Y2Fe17C3 in R-3m by DFT (PBEsol) -> intrinsic resistivity at 300 K 94 μΩ-cm
CsC8 in P6/mmm by DFT (r2SCAN) -> intrinsic resistivity at 300 K 13 μΩ-cm
α-yttrium trialuminide by DFT (r2SCAN) -> intrinsic resistivity at 300 K 16 μΩ-cm
Pd5 Sc4 Y1 in P4/mmm by DFT (r2SCAN) -> intrinsic resistivity at 300 K 14 μΩ-cm
ditantalum carbide in Pnnm by DFT (r2SCAN) -> intrinsic resistivity at 300 K 21 μΩ-cm [expt.: Ta2C (hexagonal): resistivity = 80 μΩ cm]
Al7 Cd1 La2 in P4mm by DFT (PBEsol) -> intrinsic resistivity at 300 K 35 μΩ-cm
As1 Si1 Ti6 in Pm-3 by DFT (r2SCAN) (remark: doubtful) -> intrinsic resistivity at 300 K 114 μΩ-cm
Y2PdNiAl4 in Amm2, on the lattice of Y2PdAuAl4 by DFT (PBEsol) -> intrinsic resistivity at 300 K 38 μΩ-cm
TaNi6Ga in P4/mmm by DFT (r2SCAN) -> intrinsic resistivity at 300 K 18 μΩ-cm
Al3 Ti2 in Fdd2 by DFT (r2SCAN) -> intrinsic resistivity at 300 K 29 μΩ-cm
NiAs-type platinum monobismuthide by PBEsol + spin-orbit coupling -> intrinsic resistivity at 300 K 15 μΩ-cm
TiGeSb in P4/nmm by PBEsol + spin-orbit coupling -> intrinsic resistivity at 300 K 22 μΩ-cm
Ca2 Pd1 Zn2 in Immm by DFT (r2SCAN) -> intrinsic resistivity at 300 K 20 μΩ-cm
Hf6PtAl2 in P-62m by PBEsol + spin-orbit coupling -> intrinsic resistivity at 300 K 100 μΩ-cm
Ge2 Nb1 Ta1 Zr2 in Immm by DFT (r2SCAN) -> intrinsic resistivity at 300 K 18 μΩ-cm
YO in P63/mmc by DFT (r2SCAN) -> intrinsic resistivity at 300 K 35 μΩ-cm
In3 La2 Sn1 in Cm by DFT (r2SCAN) -> intrinsic resistivity at 300 K 86 μΩ-cm
Ag3 Au2 Rb1 in Cmcm by DFT (r2SCAN) -> intrinsic resistivity at 300 K 14 μΩ-cm
C2 Cu1 Li1 V4 in P-6m2 by DFT (r2SCAN) -> intrinsic resistivity at 300 K 73 μΩ-cm
Ga1 Rh2 Ta1 in P4/mmm, using the VRh2Ga cell parameters by DFT (r2SCAN) -> intrinsic resistivity at 300 K 8 μΩ-cm
titanium silicocarbide MAX phase by DFT (r2SCAN) -> intrinsic resistivity at 300 K 19 μΩ-cm [expt.: resistivity = 23 μΩ cm (300 K)]
Be1 Li1 Ni1 Si1 in F-43m by DFT (r2SCAN) -> intrinsic resistivity at 300 K 8 μΩ-cm
TaMoC2 in P-6 by DFT (r2SCAN) -> intrinsic resistivity at 300 K 85 μΩ-cm
orthorhombic Pd2Sn by DFT (r2SCAN) -> intrinsic resistivity at 300 K 19 μΩ-cm
Cu1 In4 Ni2 in I4/mmm by DFT (r2SCAN) -> intrinsic resistivity at 300 K 11 μΩ-cm